Simulation summary

Pt2Fe5Pd [I4/mmm, no. 139] by DFT-PBEsol -> formation energy referenced to the Pm-3m phases of PtPd3 and PtFe3 -31.79 meV per atom, νH 0.319, longitudinal sound velocity vl (polycrystalline) 4.935 km/s, transverse sound velocity vt of the polycrystalline aggregate 2.543 km/s, Debye characteristic temperature from elastic data 361.5 K